PBEsol run on MgZrCo2Ni2 (Imm2, No. 44), (1+1) SL finished: ΔHf = -0.32 eV per atom
PBEsol run on SrRhAs (P6_3/mmc, No. 194), La_Sr, 1 out of 8 finished: near-Fermi-level density of states (DOS, window half-width ≈ 0.4 eV) = 0.761 states/eV per atom
r²SCAN run on Mn3NiAs4 (P2/m, No. 10) finished: ρλ along the worst axis = 13.4 ×10⁻¹⁶ Ω m², degree of spin polarization of the current = 55 %
PBEsol run on Ti3Mo3Au2 (R32) finished: elastic stiffness constant C33 = 284.7 GPa, elastic stiffness constant C44 = 96.71 GPa, VRH Poisson's ratio = 0.321, longitudinal wave speed cL in a polycrystal = 5.349 km/s, polycrystalline shear wave velocity = 2.749 km/s, Debye temperature from elastic constants = 365.9 K
r²SCAN run on LiPa3U3S8 (R-3m, No. 166) finished: magnetization M = 0.18 μ_B/atom
Boltzmann equation in r²SCAN, with Ba's mass set to 87.6 run on BaCa5O6 (C2/m), temperature: 300, mass of: Ba, mass: 87.6 finished: wave-like tunneling fraction of the lattice thermal conductivity at 300 K from the Boltzmann transport equation in r2SCAN with the mass of one element altered = 15.69 %, four-phonon scattering fraction for heat-carrying modes at 300 K from the Boltzmann transport equation with r2SCAN and an altered atomic mass for one element = 10.0 %, phonon MFP at 50% κL accumulation at 300 K from the r2SCAN BTE with the atomic mass of one element modified = 19.1 nm, r2SCAN phonon thermal conductivity in the a direction at 300 K from Boltzmann transport theory with one element's mass artificially altered = 3.31 W m-1 K-1, b-axis lattice thermal conductivity at 300 K (BTE, r2SCAN) with the atomic mass of one element changed = 2.65 W m-1 K-1, c-axis lattice thermal conductivity at 300 K from the Boltzmann transport equation in r2SCAN with the atomic mass of one element altered = 3.68 W m-1 K-1
r²SCAN run on α-SrSiO3 (C2/c), +1.2% uniaxial strain along [010] finished: strain energy = 0.461 meV atom⁻¹, uniaxial stress (+ tensile, − compressive) = 0.994 GPa
r²SCAN+rVV10 run on MgAl2Te4 (I-42m) finished: distance to the convex hull = 17 meV atom⁻¹, cohesive energy per atom = 3.43 eV per atom, mass density = 4.37 g/cm^3, formation energy per atom including spin-orbit coupling = -0.662 eV per atom
r²SCAN+DMFT at 600 K with a fixed double counting run on LuFe2 (P6_3/mmc, No. 194) finished: magnetic-ion contribution to the states at the poorer edge of the DMFT gap (0 if there is no gap or a wide band sets it) = 0.00 %
r²SCAN+DMFT at 600 K with a fixed double counting run on Fe5Co3 (Im-3m, No. 229) finished: magnetic-ion contribution to the states at the poorer edge of the DMFT gap (0 if there is no gap or a wide band sets it) = 0.00 %, mean persistent Fe moment (DMFT) = 2.11 μB
r²SCAN+U+rVV10 run on CoCl2·2H2O (C2/m) finished: antiferromagnetic transition temperature = 12 K, molecular-field ordering temperature = 24 K, Weiss temperature θW = 9.6 K, magnon bandwidth = 8.4 meV, maximum spin wave speed c_max = 0.95 km/s, lowest spin-wave speed c_min = 0.42 km/s; vs lab value: Néel temperature 17.5 K (deuterated)
r²SCAN run on Lu3AlO6 (R-3, No. 148) finished: position of the strongest infrared absorption band = 289 1/cm, intensity of the strongest IR band = 1461 km/mol, total IR intensity = 7571 km/mol, highest infrared-active longitudinal optical mode frequency = 676 1/cm
r²SCAN run on Sr3Pd2As4 (C2/m, No. 12) finished: unscreened free-carrier plasma energy ħω_p = 3.12 eV, minimum unscreened plasma energy over polarizations = 1.65 eV, lowest volume plasmon energy Ep = 13.35 eV, total solar absorptance of an opaque surface = 61 %, fraction of daylight transmitted by a 10-nm-thick film = 31 %, width of the hyperbolic region = 0.41 eV
r²SCAN run on LiYP4O12 (C2/c, No. 15) finished: distance to the convex hull = 0.0 meV atom⁻¹, cohesive energy per atom = 5.63 eV per atom, mass density = 3.09 g/cm^3; vs lab value: density 3.106 g/cm³ (single crystal, 298 K, single-crystal X-ray diffraction)
HLE16 run on W3S2Se4 (P3m1) finished: orientationally averaged effective hole mass (harmonic average) = 0.819 m₀
r²SCAN run on La6Ga2NO (Fm-3m, No. 225) finished: VRH shear modulus G = 42.35 GPa, isotropic Young's modulus in the Voigt–Reuss–Hill (VRH) scheme = 106.2 GPa, elastic stiffness constant C11 = 140.7 GPa, elastic stiffness constant C12 = 37.18 GPa, elastic stiffness constant C44 = 37.04 GPa, VRH Poisson's ratio = 0.253
r²SCAN run on TaSi2 contact to GaSb(100) finished: interface energy = 1.56 J m-2
r²SCAN run on Cu2Ag2Zn3 (C2/m, No. 12) finished: shear modulus G = 30.1 GPa, modulus of elasticity in tension = 83.3 GPa, transverse contraction ratio = 0.38, mass density = 9.07 g/cm^3, bulk modulus B = 118 GPa, universal anisotropy factor AU = 5.3
r²SCAN run on Ti5VS10 (P-1, No. 2) finished: main component Vzz of the EFG tensor at V = -0.63 ×10²¹ V/m², electric field gradient asymmetry η at the vanadium nucleus = 0.29, V NQCC (absolute value) = 0.787 MHz, highest pure quadrupole resonance frequency of vanadium = 0.167 MHz
r²SCAN+U run on Cr2(PO4)(P2O7) (C2/c, No. 15), T = 600 K finished: median MFP of heat-carrying phonons = 21 nm, median phonon group velocity (heat-carrying modes) = 3.9 km/s, τ_median of heat-conducting phonons = 4.8 ps
r²SCAN run on AgPb(CO3)2 (C2/c) finished: VB1–VB2 splitting in the spin channel of the VBM = 0.00 eV
r²SCAN+U run on CrVO4-type VPO4 (Cmcm, No. 63), (001) facet, terminated by a half layer of V over O finished: shift of the outer V atoms toward the vacuum, relative to the slab midplane = -0.36 Å
MACE-MPA-0 (machine-learned potential) run on PtNi3O6 (R3, No. 146) finished: lowest optical-branch frequency at the BZ center (negative for an imaginary mode) = 154.7 1/cm
r²SCAN run on ScZn11Ge (C2/m, No. 12) finished: mean atoms-in-molecules (AIM) charge on Sc = 1.51 e, mean atoms-in-molecules (AIM) charge on Zn = -0.08 e, mean atoms-in-molecules (AIM) charge on Ge = -0.58 e